- Ru(0001) on CaTiO3(001) (orthorhombic perovskite structure): r2SCAN+rVV10 interfacial distance 1.62 Å
- TiN/O-terminated diamond(111) Schottky contact: r2SCAN with HSE06 band edges (remark: this method failed its lab check) n-type Schottky barrier height 3.52 eV, p-type Schottky barrier height 1.78 eV
- CdSiSb2 [I-42d]: r2SCAN temperature coefficient of the conduction band edge at 300 K (fixed lattice) -0.12 meV/K, CBM ZPR (fixed lattice) -12 meV, electron–phonon renormalisation of the conduction band minimum at 300 K with fixed lattice parameters -40 meV
- cubic CaAlF$_6$ [Fm-3m], neutral missing F atom, calculated in a cell of 32 atoms: r2SCAN DOS near E$_F$ (about ±0.4 eV) 0.935 states/eV per atom
- tetragonal PdNi$_5$Se$_8$ [I-4m2]: PBEsol+DMFT maximum long-time d-shell magnetic moment in the paramagnetic phase 0.124 μB, maximum equal-time d-shell moment 1.090 μB
- monoclinic ZrNb$_4$Mo [C2/m]: r2SCAN interband part of Im ε(ω) at a photon energy of 0.5 eV 163, interband part of Im ε(ω) at a photon energy of 0.75 eV 79, interband part of Im ε(ω) at a photon energy of 1 eV 43, interband part of Im ε(ω) at a photon energy of 1.25 eV 31, interband part of Im ε(ω) at a photon energy of 1.5 eV 24, interband part of Im ε(ω) at a photon energy of 2 eV 21
- trigonal KLuSe$_2$ [P-3m1], +1% (10-10) biaxial strain: r2SCAN+D3(BJ)-ATM+SOC V/N 28.1 A^3/atom
- tetragonal SrCa$_2$Zn$_2$ [I4/mmm], (100) face, 4.9 Å thick film: TM work function φ 2.36 eV